DFT results

Compound & Space group & System & Theory & Remark & Result \\
\hline
GaCo$_{4}$Pa$_{2}$P$_{3}$ & P-4m2, #115 & - & HSE & - & computed band gap E$_{g}$ 0.00 eV \\
A15 SnZr$_{3}$ (111) surface & - & - & r²SCAN & - & surface energy γ 1.60 J m-2 \\
ZrTaV$_{2}$Ge$_{2}$ & P4mm & $\mathrm{Ta_{V}}$ (q = 0), 24-atom cell, from the pure elements & mBEEF & doubtful: it includes the strain energy of another functional's geometry & formation energy 0.33 eV \\
a-H$_{18}$Si$_{82}$ (mass density 2.341 g cm⁻³) & - & - & r2SCAN+rVV10 & a learned potential made the glass & harmonic phonon specific heat at 500 K 0.914 kJ/(kg K); harmonic phonon specific heat at 600 K 0.947 kJ/(kg K) \\
SnRhZr (0001) surface & P-62m, #189 & Zr$_{3}$Rh-terminated, with Rh$_{2}$Sn$_{3}$ beneath & r²SCAN & - & work function φ 3.38 eV \\
Cr$_{2}$InMnO$_{6}$ & P1, #1 & - & r2SCAN+U & - & dE_g/dP 1.2 meV/GPa; computed volume deformation potential of the band gap a$_{V}$ -0.24 eV; computed volume deformation potential of the minimum direct band gap -0.18 eV; fractional change in magnetic moment per fractional change in volume 0.26; bulk modulus −V(∂P/∂V) 200 GPa \\
alpha-NaFeO2-type potassium bismuth disulfide & - & native K interstitial (K$_\text{i}$), in the growth that favours it most & r2SCAN+rVV10 with HSE06 band edges & - & E$_{form}$ at the VBM (q = +1) 0.68 eV; E$_{form}$ at the VBM (q = 0) 2.82 eV \\
MoCdInF6 & P312 & - & PET-OMat-S (machine-learned potential) & - & frequency of the lowest Γ-point optical mode (negative values denote imaginary frequencies) 58.21 cm-1 \\
As$_{2}$Te$_{2}$S & P-1, #2 & - & r2SCAN+rVV10 & - & average electron effective mass 0.31 m₀ \\
ordered Sr$_{0.25}$Ca$_{0.75}$HfO$_{3}$ & Pm, #6 & F atom occupying an O lattice site (FO), site 1b at 0.09 0.5 0.49 & r2SCAN with HSE06 band edges & - & number of unpaired electrons in the +1 charge state 0.00; number of unpaired electrons in the 0 charge state 1; number of unpaired electrons in the -1 charge state 0.00 \\
KCuH2 & I-42d & neutral K vacancy, 32-atom cell, from the pure elements & r²SCAN & - & formation energy 1.40 eV \\
HgTe4 & P3121 & temperature: 300, bands: hse06, carriers: electrons, doping: 19 & AMSET without the carriers' screening of phonons (r2SCAN's bands fitted to HSE06's, with spin-orbit coupling) & - & Seebeck coefficient calculated with AMSET at 300 K and an electron concentration of 10¹⁹ cm⁻³ -245 μV K⁻¹; n-type PF_max at 300 K calculated with AMSET 19.9 μW/(cm K²); (S²σ)_max along the best-performing axis (n-type, T = 300 K, AMSET) 32.7 μW/(cm K²); n-type power factor anisotropy at 300 K (AMSET, best-axis peak over worst-axis value at the same doping) 2.1; maximum figure of merit zT under electron doping at 300 K using an assumed lattice thermal conductivity 0.25 \\
TlCr3O8 & C2/m & - & r2SCAN+U & - & crystallographic density D$_{x}$ 4.44 g/cm³; ΔE vs. competing phases -12 meV/atom \\
Pu$_{2}$MnCuO$_{8}$ & Cmmm, #65 & - & r²SCAN & - & absolute value of the spin moment μ$_{S}$ at the Cu site (SOC included) 0.66 μ_B; absolute value of the spin moment μ$_{S}$ at the Mn site (SOC included) 3.06 μ_B; absolute value of the spin moment μ$_{S}$ at the Pu site (SOC included) 2.38 μ_B; net spin moment μ$_{S}$ from a spin-orbit calculation 7.75 μB per formula unit \\
SnTcHf & I4/mmm, #139 & - & r²SCAN & - & unscreened intraband plasma energy 2.24 eV; lowest principal unscreened plasma frequency 1.08 eV; lowest plasmon energy 17.42 eV; percentage of solar radiation absorbed by an opaque slab 51 %; daylight transmittance of a 10 nm film 21 %; hyperbolic spectral bandwidth Δ(ħω) 0.00 eV \\
Au5Ge2Te7 & C2 & - & r2SCAN+rVV10 & - & density of states at the Fermi energy including spin-orbit interaction 0.28 per eV per atom \\
trigonal SiO$_{2}$(10-10)/rhombohedral MoS$_{2}$(0001) junction & - & - & r2SCAN+rVV10 & - & shortest film–substrate distance 2.61 Å \\
double perovskite MgLa$_{2}$GeO$_{6}$ & - & Ca atom occupying a La lattice site (CaLa) & r2SCAN with HSE06 band edges & - & ε(−1/0) − E$_{v}$ 0.82 eV; E$_{c}$ − ε(−1/0) 5.17 eV \\
hafnium nitride iodide & R-3m, #166 & electron carriers & r2SCAN+SOC & The undoped crystal's own electrons and holes change the coefficient by 10 μV/K or more up to 10¹⁹ per cm³ at 900 K, and the second set's often at heavier doping and lower temperature too. Those values hang on the gap, and on giving electrons and holes the same relaxation time. r2SCAN usually makes a gap too narrow. HSE06 gives these bands a gap of 1.32 eV & maximum S²σ/τ at 300 K 12 ×10¹⁰ W/(m K² s); maximum S²σ/τ at 600 K 24 ×10¹⁰ W/(m K² s); maximum S²σ/τ at 900 K 36 ×10¹⁰ W/(m K² s) \\
InAlS3 & R3m & +0.75% biaxial strain in the (0001) plane & r2SCAN+D4 & - & computed band gap E$_{g}$ 2.37 eV \\
rock-salt magnesium monoxide & - & native O interstitial (O$_\text{i}$) & DD-RSH-CAM & - & ε(0/+1) − E$_{v}$ 1.74 eV; E$_{c}$ − ε(0/+1) 6.83 eV; ε(−2/0) − E$_{v}$ 6.35 eV; E$_{c}$ − ε(−2/0) 2.22 eV \\
CuHfGe$_{2}$ & P4/nmm, #129 & - & r²SCAN & - & partial DOS of Hf 5d states at E$_{F}$ per eV and Hf atom 0.68; partial DOS of Cu 3d states at E$_{F}$ per eV and Cu atom 0.13; partial DOS of Ge 4s states at E$_{F}$ per eV and Ge atom 0.019; partial DOS of Ge 4p states at E$_{F}$ per eV and Ge atom 0.25 \\
Ag$_{10}$Si$_{3}$S$_{11}$ & P-1, #2 & Cr atom occupying an Ag lattice site (CrAg), site 2i at 0.01 0.27 0.31 & r2SCAN with HSE06 band edges & - & free-to-bound emission linewidth at 300 K (hole capture in charge state 0) 0.29 eV \\
ordered BeTe$_{0.6}$Se$_{0.4}$ & I-4m2, #119 & Te-on-Se antisite (TeSe), in the growth that favours it most & r2SCAN with HSE06 band edges & - & defect formation energy E^f for a mid-gap Fermi level -0.05 eV \\
Sr2Zr2Sb2OF2 & I4/mmm & - & r²SCAN & - & E$_{form}$ -2.53 eV per atom \\
HfSc$_{2}$Ag$_{2}$S$_{6}$ & P-31m, #162 & - & r2SCAN shifted to the HSE06 gap & - & n(0) 2.80; ε$_{inf}$ 7.86; n at 589 nm 3.24; zero-frequency electronic birefringence Δn(0) 0.027; birefringence (λ = 589 nm) 0.057; photon energy at which the direct absorption coefficient reaches 1 μm⁻¹ 2.32 eV \\
WTaAlO$_{7}$ & P2$_{1}$, #4 & - & r2SCAN+rVV10 & - & computed band gap E$_{g}$ 1.76 eV \\
cubic YPd$_{3}$(100)/tetragonal MoO$_{2}$(100) junction, coincidence cell 3 & - & - & r2SCAN+rVV10 & - & W$_{sep}$ 1.86 J m-2; shortest film–substrate distance 2.10 Å; contact potential difference V$_{CPD}$ -2.31 eV \\
LaBa & P4/nmm, #129 & - & r²SCAN & - & ρλ figure of merit along the worst transport axis 36.1 ×10⁻¹⁶ Ω m²; current spin polarisation P -12 % \\
Ni0.25Mg1.75V2O7 & P21/c & random alloy & r2SCAN+U & - & ⟨d$_{NN}$(Ni–O)⟩ 2.06 Å; ⟨d$_{NN}$(Mg–O)⟩ 2.08 Å \\
Ni$_{5}$Mn$_{4}$ & I4/mmm, #139 & -1.5% biaxial strain in the (001) plane & GGA-PBEsol & not the ground state & out-of-plane strain ε$_{⊥}$ for the (001) orientation 1.769 % \\
YBaSi$_{4}$N$_{7}$ & P6$_{3}$mc, #186 & at 300 K & r²SCAN & - & cubic anharmonic force as a percentage of the harmonic force at classical thermal displacements 12; 4ph percentage of the scattering rate of heat-carrying modes 2; tunnelling contribution as a percentage of thermal conductivity 2 \\